Calculated properties

compound; symmetry; method; cell volume (hexagonal axes) [Å³]; number of formula units Z; volume per atom [Å³]
Zn7Se2Te5; R3m; PET-OMat-S (machine-learned potential); 1170; 3; 27.86